| Crystal | Space group | Theory | Phonon entropy Sph(50 K) [J/(mol K)] | Phonon entropy Sph(100 K) [J/(mol K)] | Phonon entropy Sph(200 K) [J/(mol K)] | Phonon entropy Sph(298 K) [J/(mol K)] | Phonon entropy Sph(600 K) [J/(mol K)] | Phonon entropy Sph(1000 K) [J/(mol K)] |
|---|---|---|---|---|---|---|---|---|
| Ca2TeO5 | No. 15 | DFT (r2SCAN) | 6.4 | 32.8 | 95.2 | 150.4 | 269.6 | 367.2 |
| Sc6TeO12 | No. 148 | DFT (r2SCAN) | 10 | 55 | 184 | 308 | 589 | 819 |
| V3Co20B6 | Fm-3m | DFT (r2SCAN) | 20 | 133 | 409 | 632 | 1090 | 1450 |
| magnesium gallium aluminum oxide MgGaAlO4 | No. 91 | DFT (r2SCAN) | 1.4 | 11.9 | 49.7 | 91.0 | 189.7 | 273.0 |